Calculated properties

With DFT (r2SCAN), we obtain for Li₄(OH)₃Br [P2₁/m, #11] a band gap pressure coefficient of 97.6 meV/GPa, a calculated bandgap volume deformation potential αV of -2.08 eV, a calculated direct band gap deformation potential ∂Eg,dir/∂ln V of -2.08 eV and a K of 21.3 GPa. Calculations on ZnScInSe₃ [Cmcm, #63] with r²SCAN+rVV10 yield a band gap pressure coefficient of -59.0 meV/GPa, a calculated bandgap volume deformation potential αV of 1.99 eV, a calculated direct band gap deformation potential ∂Eg,dir/∂ln V of 1.99 eV and a K of 33.8 GPa. Calculations on Bi₃ReO₈ [I2₁3, #199] with DFT (r2SCAN) yield a band gap pressure coefficient of -109 meV/GPa, a calculated bandgap volume deformation potential αV of 4.58 eV, a calculated direct band gap deformation potential ∂Eg,dir/∂ln V of 5.05 eV and a K of 41.8 GPa. With DFT (r2SCAN), we obtain for ScV3O9 [C2/c] a band gap pressure coefficient of 18.1 meV/GPa, a calculated bandgap volume deformation potential αV of -0.59 eV, a calculated direct band gap deformation potential ∂Eg,dir/∂ln V of -0.33 eV and a K of 32.7 GPa. With r²SCAN+U, we obtain for Cr₂Ti₄O₁₁ [P1̄, #2] a band gap pressure coefficient of -10.3 meV/GPa, a calculated bandgap volume deformation potential αV of 2.03 eV, a calculated direct band gap deformation potential ∂Eg,dir/∂ln V of 1.52 eV, a d ln M/d ln V of 0.21 and a K of 198 GPa. With DFT (r2SCAN), we obtain for Cs₂LiAl₃F₁₂ [R3̄m, #166] a band gap pressure coefficient of 90.1 meV/GPa, a calculated bandgap volume deformation potential αV of -5.07 eV, a calculated direct band gap deformation potential ∂Eg,dir/∂ln V of -5.25 eV and a K of 56.2 GPa. Calculations on MgTaMoO₆ [P4₂nm, #102] with r²SCAN+U yield a band gap pressure coefficient of -4.2 meV/GPa, a calculated bandgap volume deformation potential αV of 0.83 eV, a calculated direct band gap deformation potential ∂Eg,dir/∂ln V of 0.75 eV, a d ln M/d ln V of 0.40 and a K of 196 GPa. With DFT (r2SCAN), we obtain for ordered K₀.₅Na₀.₅O₃ [P1̄, #2] a band gap pressure coefficient of -36.2 meV/GPa, a calculated bandgap volume deformation potential αV of 0.77 eV, a calculated direct band gap deformation potential ∂Eg,dir/∂ln V of 0.47 eV, a d ln M/d ln V of 0.13 and a K of 21.2 GPa.